Task: estimate the r2SCAN+rVV10 result for Im-3m K(100) on Pbcn Rh2O3(100).
Answer: shortest film–substrate distance 2.42 angstrom and interfacial dipole energy -2.42 eV

Task: estimate the r2SCAN+rVV10 result for Pm-3m YPt3(100)/I4/mmm Bi2O2Se(101).
Answer: shortest film–substrate distance 2.49 angstrom

Task: estimate the r2SCAN+rVV10 result for Im-3m Ta(110) on I4/mcm SrS2(001).
Answer: shortest film–substrate distance 2.43 angstrom and interfacial dipole energy -0.0978 eV

Q: What does r2SCAN+rVV10 give for Fm-3m ErAs(100)/Pnma MgB4(101)?
A: The shortest film–substrate distance is 2.10 angstrom and the interfacial dipole energy is 1.06 eV.

Task: estimate the r2SCAN+rVV10 result for P-3m1 Ti2O(0001)/P-3m1 Ge2Sb2Te5(0001).
Answer: shortest film–substrate distance 2.69 angstrom and interfacial dipole energy 0.64 eV

Q: What does r2SCAN+rVV10 give for Imm2 Cu2GeTe3(010) on Ia-3d Y3Al5O12(110)?
A: The shortest film–substrate distance is 1.95 angstrom.

Task: estimate the r2SCAN+rVV10 result for Cmc21 Si2N2O(100)/Pnma LaFeO3(110).
Answer: shortest film–substrate distance 1.62 angstrom

Task: estimate the r2SCAN+rVV10 result for I41/amd ZrSiO4(100)/Fd-3m Si(111).
Answer: shortest film–substrate distance 1.78 angstrom